BaCa₂Bi₂ [P3̄m1] / WC / hole conductivity effective mass (directional harmonic mean) 0.308 m_0
Cs₃CrO₈ [I4̄2m] / r2SCAN / hole conductivity effective mass (directional harmonic mean) 6.425 m_0 / maximum atom-resolved spin moment 1.317 Bohr magnetons